compound & case & functional & work function [eV] \\
\hline
delta-AuSn & (11-23) slab & r2SCAN & 4.44 \\